{"formula": "MnNi4In", "sg": "#216", "xc": "r2SCAN", "absorption of a small sphere in water (400 to 700 nm) [μm²/μm³]": 20, "absorption of a small sphere in water (700 to 1350 nm) [μm²/μm³]": 4.5}
{"formula": "TiNi5P", "sg": "P4/mmm", "xc": "r2SCAN", "absorption of a small sphere in water (400 to 700 nm) [μm²/μm³]": 11, "absorption of a small sphere in water (700 to 1350 nm) [μm²/μm³]": 2.8}
{"formula": "YScAg2", "sg": "Fm-3m", "xc": "r2SCAN", "absorption of a small sphere in water (400 to 700 nm) [μm²/μm³]": 32, "absorption of a small sphere in water (700 to 1350 nm) [μm²/μm³]": 8.2}
{"formula": "K3NaOs2O9", "sg": "#194", "xc": "r2SCAN", "absorption of a small sphere in water (400 to 700 nm) [μm²/μm³]": 3.0, "absorption of a small sphere in water (700 to 1350 nm) [μm²/μm³]": 8.4}